Simulation summary

ZrPdCuAl intermetallic (P-3m1, No. 164); r²SCAN; real part of the dielectric constant at a wavelength of 633 nm 6.5; ε_2 at 633 nm 19